Boltzmann equation in r2SCAN+rVV10 run on BaSn2 [P-3m1], temperature: 300 finished: mean relative phonon linewidth at 300 K (BTE, r2SCAN) = 1.11 %, r2SCAN BTE coherent share of κ_lat at 300 K = 1.79 %
Boltzmann equation in r2SCAN run on double perovskite Cs2KInF6 finished: mean relative phonon linewidth at 300 K (BTE, r2SCAN) = 35.77 %
Boltzmann equation in r2SCAN run on LaMnAsO6 [P312], temperature: 300 finished: mean relative phonon linewidth at 300 K (BTE, r2SCAN) = 1.02 %, r2SCAN BTE coherent share of κ_lat at 300 K = 2.44 %
Boltzmann equation in r2SCAN run on Li3Zn2SbO6 [C2/m] finished: mean relative phonon linewidth at 300 K (BTE, r2SCAN) = 12.76 %
Boltzmann equation in r2SCAN+rVV10 run on Mg4VS5 [I4/m], temperature: 300, grain: 20 finished: mean relative phonon linewidth at 300 K (BTE, r2SCAN) = 1.06 %, r2SCAN BTE coherent share of κ_lat at 300 K = 3.88 %
Boltzmann equation in r2SCAN+rVV10 run on PrGaTe2 [Cmcm], temperature: 300 finished: mean relative phonon linewidth at 300 K (BTE, r2SCAN) = 1.06 %, r2SCAN BTE coherent share of κ_lat at 300 K = 2.04 %